1. trigonal Ti3VC2P2 (space group P-3m1), +1.2% uniaxial strain along [0001]: HSE calculated band gap 0.00 eV
2. GeAsP (space group P21): r2SCAN + SOC (remark: The undoped crystal's own electrons and holes change the coefficient by 10 μV/K or more up to 10¹⁸ per cm³ at 900 K, and the second set's often at heavier doping and lower temperature too. Those values hang on the gap, and on giving electrons and holes the same relaxation time. r2SCAN usually makes a gap too narrow. HSE06 gives these bands a gap of 1.42 eV) undoped conductivity over relaxation time (600 K) 0.00022 ×10¹⁸ per Ω m s, undoped conductivity over relaxation time (900 K) 0.016 ×10¹⁸ per Ω m s
3. tetragonal TiWCu (space group P4/nmm): revTPSS net moment 0.00 μB per atom
4. orthorhombic La2FeSbO7 (space group Imma): r2SCAN+U gap slope with pressure 8.1 meV/GPa, calculated gap slope with log volume -1.39 eV, calculated least direct gap slope with log volume -1.14 eV, log moment slope with log volume 0.03, hydrostatic bulk modulus 171 GPa
5. rhombohedral Na4PmTb3Te8 (space group R-3m): r2SCAN+rVV10 volume 31.5 Å³ per atom
6. hexagonal CaPt6B2 (space group P6/mmm), at 1.5 GPa: r2SCAN+SOC density of states within about 0.2 eV of the Fermi level 0.289 states/eV per atom
7. monoclinic ZrO2 (space group P21/c), Ge on Zr's site next to Si on Zr's site: HSE (remark: a level of Ge_Zr–Si_Zr may be missing) binding energy (positive if they attract) (Fermi level at the host's own trapped hole's level) 0.14 eV, binding energy (positive if they attract) (Fermi level at mid-gap) 0.47 eV, binding energy (positive if they attract) (between neutral defects) 0.47 eV
8. rhombohedral Bi2NiPtO6 (space group R3), at 600 K: r2SCAN+U lattice thermal conductivity within one 100 nm grain (a) 1.9 W/(m K), lattice thermal conductivity within one 100 nm grain (b) 1.9 W/(m K), lattice thermal conductivity within one 100 nm grain (c) 1.9 W/(m K)
9. AuIr2S4 (space group Fd-3m): r²SCAN bulk modulus 129 GPa
10. monoclinic Na2Y2NpSe6 (space group C2/m): HSE calculated least direct gap 2.51 eV
11. monoclinic CaAc2ZrO6 (space group P21/c): r²SCAN nearest neighbours (Zr–O) 2.10 Å, nearest neighbours (Ca–O) 2.32 Å, nearest neighbours (Ac–O) 2.48 Å
12. Pm-3m MgPd(110) on F-43m ZnSe(110): r2SCAN+rVV10 shortest distance across 2.46 Å, interface dipole -0.32 eV
13. cotunnite-type barium dihydride: Boltzmann equation in r2SCAN share of the lattice thermal conductivity that is tunnelling between modes at 300 K by the Boltzmann equation in r2SCAN 4.00 %, ratio of the best direction's lattice thermal conductivity to the worst's at 300 K by the Boltzmann equation in r2SCAN 1.11, lattice thermal conductivity in its worst direction at 300 K by the Boltzmann equation in r2SCAN 5.21 W/(m K), mean width of the phonons, as a share of their frequency, at 300 K by the Boltzmann equation in r2SCAN 4.70 %, mean lattice thermal conductivity at 300 K by the Boltzmann equation in r2SCAN 5.46 W/(m K)
14. tetragonal Mg3Cu2In (space group P4/mmm): GGA-PBEsol resistivity times mean free path, ρλ (along c) 10.25 10⁻¹⁶ Ω m²
15. rhombohedral ZnHfN2 (space group R-3m): r²SCAN energy above hull 99 meV/atom, cohesive energy 5.43 eV/atom, density 8.19 g/cm³, formation energy with spin-orbit coupling -1.073 eV/atom
16. hexagonal MgTe (magnesium telluride) (space group P63/m): r2SCAN+rVV10 (remark: without LO-TO splitting) top optical phonon 303 cm⁻¹